DFT results

According to r2SCAN, a (10-11)-oriented PtMg3 surface (space group P6_3/mmc, no. 194) (Mg termination above 2 Mg) has a work function φ of 3.4 eV.

According to r2SCAN, a (011)-oriented V2TiC2 surface (space group Immm, no. 71) (V termination above C) has a work function φ of 3.4 eV.

At the r2SCAN level, a (001)-oriented Sc2BC2 surface (space group I4/mmm, no. 139) (Sc termination above C) shows a work function φ of 2.5 eV.

According to r2SCAN, a (130)-oriented AlZr4C2 surface (space group Cmcm, no. 63) has a work function φ of 3.7 eV.

According to r2SCAN, the (001) surface of UCoAs2 (space group P4/nmm) (ending in U over As) has a work function φ of 2.7 eV.

At the PBEsol level, a (110)-oriented SnPdMg surface (space group F-43m, no. 216) shows a work function φ of 4.2 eV.

At the r2SCAN level, a (001)-oriented Al10Co2Y surface (space group Cmcm, no. 63) (half a plane of Al termination above YAl4) shows a work function φ of 4.0 eV.

At the r2SCAN level, neutral Vac(Te) (next to 1 V and 2 Zr) in a sheet of VZr2Te6 (27-atom simulation cell) shows a work function φ of 5.2 eV.

According to r2SCAN, a (10-10)-oriented silicon carbide surface (space group P6_3mc, no. 186) (SiC (out of Si5C5) termination above Si4C4 (out of Si5C5) and Si6C6) has a work function φ of 4.8 eV. When SiC (phase not stated) is measured, the work function is 4.4 eV.

According to r2SCAN+rVV10, a (100)-oriented OsAc2N3 surface (space group Immm, no. 71) has a work function φ of 3.1 eV.

At the PBEsol level, a (001)-oriented Rh6VTi5 surface (space group Immm, no. 71) (film thickness 12.1 Å) shows a work function φ of 4.4 eV.

According to r2SCAN, the (201) surface of MnFeSi2 (space group P21) has a work function φ of 4.9 eV.